DFT results

titanium [No. 191] / r²SCAN / resistivity–mean free path product along the worst axis 20.4 ×10⁻¹⁶ Ω m²